[PET-OMAD-S+D3(BJ) (machine-learned potential)] S3 Sb2 Sc2 Te3 (space group Pm, monoclinic): unit cell volume (10 atoms) = 247.8 Å³
[r²SCAN+rVV10] Hf1 Hg1 Se2 (space group P3̄m1, trigonal): unit cell volume (Z = 1) = 110.5 Å³
[r²SCAN+D3(BJ)] Ga1 In2 N4 Sc1 (space group I4̄, tetragonal): unit cell volume = 224.2 Å³, number of formula units Z = 2
[DFT-PBEsol] Ag1 Cu1 Pd4 Sn8 (space group C2/m, monoclinic): unit cell volume (28 atoms) = 589.2 Å³, volume per atom = 21.04 Å³